Calculated properties

## (1 0 1)-oriented NiMo2 surface [#140], t_film = 3.7 Å
EAM (force field) results
γ_surf: 2.25 J/m^2

## (0 2 3)-oriented Pt4Si surface [#57]
DFT-r2SCAN results
γ_surf: 1.39 J/m^2

## RhNbO4 [I41md], (100) surface, 10.1 Å film
mBEEF results
remark: doubtful: it includes the strain energy of another functional's geometry
γ_surf: 1.00 J/m^2

## Hf3O [R-3c], (11-20) surface
DFT-PBEsol results
γ_surf: 2.12 J/m^2

## (0 1 0)-oriented VBaAs2O8 surface [#14], O-terminated, with O, As and O beneath
r²SCAN+U results
γ_surf: 0.81 J/m^2

## (1 0 0)-oriented Au2PdV3 surface [#59]
DFT-r2SCAN results
γ_surf: 1.56 J/m^2

## YMgCo2Ni2 [Imm2], (103) surface
DFT-r2SCAN results
γ_surf: 1.75 J/m^2

## Zr3GeO [Cmcm], (010) surface
DFT-r2SCAN results
γ_surf: 1.61 J/m^2

## TiSe [Pnma], (101) surface, ending in Se over Ti2Se
DFT-r2SCAN results
γ_surf: 0.82 J/m^2

## (1 1 0)-oriented PtMg2 surface [#140]
DFT-r2SCAN results
γ_surf: 1.12 J/m^2

## (0 0 1)-oriented ordered Ga0.5Al0.5P surface [#115]
DFT-r2SCAN results
γ_surf: 1.21 J/m^2

## (1 0 1)-oriented Al3CoRh2 surface [#123], t_film = 11.1 Å
DFT-HSE06 results
remark: doubtful: it includes the strain energy of another functional's geometry
γ_surf: 2.69 J/m^2

## (1 3 1)-oriented GaZr3O surface [#63]
DFT-r2SCAN results
γ_surf: 1.78 J/m^2

## InWO4 [Cmmm], (111) surface, ending in O over O and InW
r²SCAN+U results
γ_surf: 1.27 J/m^2

## (11-20)-oriented Ba6SrZrB6O18 surface [#148], terminated by half a layer of Ba2O2, with Ba beneath
DFT-r2SCAN results
γ_surf: 0.77 J/m^2

## (0 1 -1)-oriented Bi2Cs4O5 surface [#2]
r²SCAN+rVV10 results
γ_surf: 0.24 J/m^2

## (10-11)-oriented GaHf4N2 surface [#194]
DFT-r2SCAN results
γ_surf: 2.01 J/m^2

## (01-12)-oriented La2CF2 surface [#164], LaF-terminated, with C beneath
DFT-r2SCAN results
γ_surf: 0.61 J/m^2

## (3 1 0)-oriented Cu4Ca3Si4 surface [#71]
DFT-r2SCAN results
remark: perhaps lowered by a distortion
γ_surf: 0.98 J/m^2

## (1 0 1)-oriented NbTaGdNaO7 surface [#74]
DFT-r2SCAN results
γ_surf: 1.31 J/m^2

## ScTi4B6C2 [R-3m], (10-17) surface
DFT-r2SCAN results
γ_surf: 2.95 J/m^2

## (1 1 0)-oriented PdBi2 surface [#225], t_film = 7.2 Å
PET-MAD-S 1.6 (machine-learned potential) results
γ_surf: 0.45 J/m^2

## (1 1 0)-oriented SnLa3 surface [#221], terminated by half a layer of La, with LaSn beneath
DFT-r2SCAN results
γ_surf: 0.94 J/m^2

## (1 1 0)-oriented W3Ta2Si10 surface [#12]
DFT-r2SCAN results
γ_surf: 2.39 J/m^2

## Au9Sn [C2/m], (100) surface, 14.0 Å film
DFT-r2SCAN results
γ_surf: 0.88 J/m^2

## hcp Fe [P63/mmc], (10-13) surface
DFT-r2SCAN results
remark: perhaps lowered by a distortion
γ_surf: 1.72 J/m^2
observed: Fe (phase not stated): mean surface energy 1.95 J/m² (crystal-vapour)

## La2Ir4ZnGe3 [P-4m2], (100) surface
DFT-r2SCAN results
γ_surf: 1.41 J/m^2

## (1 1 0)-oriented sodalite-type Al6Cd4O12Te surface
DFT-r2SCAN results
γ_surf: 1.23 J/m^2

## (0001)-oriented hcp elemental gadolinium surface, Gd-terminated, with Gd beneath
DFT-r2SCAN results
γ_surf: 0.91 J/m^2

## (1 1 0)-oriented Ni2Co2Fe surface [#107], t_film = 5.2 Å
DFT-r2SCAN results
γ_surf: 2.51 J/m^2

## TiFeSi [Amm2], (010) surface, ending in Ti over Si
DFT-r2SCAN results
γ_surf: 2.74 J/m^2

## LiNiAl2 [Fm-3m], (110) surface, no spin
DFT-r2SCAN results
γ_surf: 1.34 J/m^2